| composition | Sommerfeld coefficient [×10⁻⁴ k_B/K per atom], experimental |
|---|---|
| (Mo0.6Ru0.4)82B18 (amorphous, metallic glass) | 5 |
| Ni75.6Al24.4 (Pm-3m, Cu3Au type, zero field, fit with spin-fluctuation term) | 11 |
| Al62Cu25.5Fe12.5 (icosahedral quasicrystal, Mackay-type) | 0.4 |